{"compound": "Sr2ZrTiO6", "space_group": "I4/m", "method": "MACE-MPA-0 (machine-learned potential)", "conventional cell volume [Å³]": 266.3, "number of formula units Z": 2}
{"compound": "LiF", "space_group": "Fm-3m", "method": "HSEsol", "unit cell volume [Å³]": 62.24, "number of atoms in the cell": 8}
{"compound": "MgLaScO4", "space_group": "I4mm, tetragonal", "method": "r²SCAN", "conventional cell volume (Z = 2) [Å³]": 171.7}
{"compound": "CsNb3O8", "space_group": "P-1", "method": "HSE", "unit cell volume [Å³]": 838.6, "number of atoms in the cell": 48, "volume per atom [Å³]": 17.47}
{"compound": "α-LiH2N", "space_group": "I-4", "method": "MACE-MPA-0 (machine-learned potential)", "unit-cell volume (Z = 8) [Å³]": 268.5}
{"compound": "CsInGa2I8", "space_group": "R-3, rhombohedral", "method": "r2SCAN+rVV10", "cell volume V (hexagonal axes, Z = 3) [Å³]": 1553}
{"compound": "Sc2AlN3", "space_group": "P-3m1, trigonal", "method": "GGA-PBE", "volume of the unit cell [Å³]": 62.87, "number of atoms in the cell": 6}
{"compound": "Ni5In2", "space_group": "Cccm", "method": "GGA-PBEsol", "volume of the conventional unit cell [Å³]": 367.3, "number of formula units Z": 4, "volume per atom [Å³]": 13.12}
{"compound": "LiScCl3", "space_group": "Fddd", "method": "r²SCAN", "unit cell volume [Å³]": 1672, "number of formula units Z": 16}
{"compound": "TlAgSe2", "space_group": "P-31m", "method": "revPBE+D3", "remark": "D3 may have made this false", "unit cell volume [Å³]": 672.7, "number of atoms in the cell": 24}
{"compound": "CaPbF6", "space_group": "Fm-3m, cubic", "method": "HSE", "unit cell volume [Å³]": 642.9, "number of atoms in the cell": 32, "volume per atom [Å³]": 20.09}
{"compound": "Re8CuAl5", "space_group": "P4/mmm", "method": "r²SCAN", "unit cell volume [Å³]": 392.0, "number of formula units Z": 2, "volume per atom [Å³]": 14.00}
{"compound": "beta-CaB4O7", "method": "r²SCAN", "volume of the conventional unit cell (24 atoms) [Å³]": 193.7}
{"compound": "Cs2PdTe2", "space_group": "Immm, orthorhombic", "method": "SG4", "conventional cell volume (10 atoms) [Å³]": 371.7}
{"compound": "NaTlCaLu4O8", "space_group": "P2/c, monoclinic", "method": "r²SCAN", "unit cell volume [Å³]": 466.8, "number of formula units Z": 2, "volume per atom [Å³]": 15.56}
{"compound": "tetragonal BiOBr", "space_group": "P4/nmm", "method": "PBE+D3(BJ)", "cell volume (Z = 2) [Å³]": 125.7, "volume per atom [Å³]": 20.94}